{"formula": "Lu2AgP2O", "sg": "C2/m", "xc": "MACE-MPA-0 (machine-learned potential)", "unit cell volume [Å³]": 426.0, "number of atoms in the cell": 24, "volume per atom [Å³]": 17.75}
{"formula": "HgMgSe2", "sg": "C2/m", "xc": "PBEsol", "cell volume [Å³]": 349.3, "number of formula units Z": 4}
{"formula": "NbAg", "sg": "R-3m", "xc": "PBEsol", "volume of the unit cell (hexagonal axes, 6 atoms) [Å³]": 102.5}
{"formula": "cubic perovskite yttrium orthoaluminate", "sg": "Pm-3m", "xc": "MACE-MPA-0 (machine-learned potential)", "unit-cell volume (Z = 1) [Å³]": 51.12, "volume per atom [Å³]": 10.22}